r2SCAN meta-GGA run on Mo5Ge3 (I4/mcm), (001) slab finished: E_surf = 1.85 J/m²
r²SCAN+rVV10 run on Se2S (C2), (100) slab finished: E_surf = 0.18 J/m²
r2SCAN meta-GGA run on Zr4Ir (I4/m), (210) slab finished: E_surf = 1.74 J/m²
r2SCAN meta-GGA run on CoNiBe2 (I4/mmm), (110) surface, no spin finished: E_surf = 2.98 J/m²
r2SCAN meta-GGA run on Be4AlSi2C4N (P3m1), (0001) surface finished: E_surf = 1.44 J/m²
r2SCAN meta-GGA run on Rh5B4 (P63/mmc), (0001) slab, Rh termination above B finished: E_surf = 1.84 J/m²
r²SCAN+rVV10 run on Te2SeO7 (Pmn21), (110) surface, ending in O over O and O finished: E_surf = 0.46 J/m²
r2SCAN meta-GGA run on Hf6O (R-3), (11-23) slab finished: E_surf = 1.97 J/m²
r²SCAN+rVV10 run on Ba2PdP3 (P21/c), (100) slab, Ba termination above 2 P finished: E_surf = 0.62 J/m²
r2SCAN meta-GGA run on Zn17Ti15N32 (P1), (110) slab finished: E_surf = 1.33 J/m²
r2SCAN meta-GGA run on Co21Ga2B6 (Fm-3m), (111) surface finished: E_surf = 2.21 J/m²
MACE-MPA-0 (machine-learned potential) run on ZrCoNiZn (F-43m), (110) surface, 4.2 Å film finished: E_surf = 1.47 J/m²
r2SCAN meta-GGA run on CeSn3 (Pm-3m), (110) surface, ending in half a plane of Sn over CeSn finished: E_surf = 0.71 J/m²
r2SCAN meta-GGA run on CsK2B6O10Br (Cm), (010) surface finished: E_surf = 1.04 J/m²
r2SCAN meta-GGA run on Y7Co6Al5 (Pmn21), (013) slab finished: E_surf = 1.16 J/m²
r2SCAN meta-GGA run on YPd4As2 (P42/mnm), (110) slab finished: E_surf = 1.23 J/m²
r²SCAN+rVV10 run on InGaGe2Te (C2221), (170) surface finished: E_surf = 0.76 J/m²
r2SCAN meta-GGA run on alpha-Ga4GeO8 (C2/m), (20-1) surface, ending in O over Ga finished: E_surf = 0.91 J/m²
r²SCAN+rVV10 run on Na3Cd4VS8 (P-4), (101) slab finished: E_surf = 0.41 J/m²
CHGNet 0.3.0 (machine-learned potential) run on NiGeO3 (R-3), (0001) slab, 4.5-Å-thick slab finished: E_surf = 0.62 J/m²
r²SCAN+rVV10 run on W2Si (I4/mcm), (112) slab finished: E_surf = 2.97 J/m²
r2SCAN meta-GGA run on Ta3Ni2Si (Fd-3m), (100) slab, half a plane of Si termination above 2 Ni finished: E_surf = 2.86 J/m²
PET-OMat-S (machine-learned potential) run on MgSnFeF6 (C2), (100) surface, 7.9 Å film finished: E_surf = 0.39 J/m²
vdW-DF run on Ti4Ru (R-3m), (11-20) slab, 8.8-Å-thick slab (remark: doubtful: it includes the strain energy of another functional's geometry) finished: E_surf = 2.01 J/m²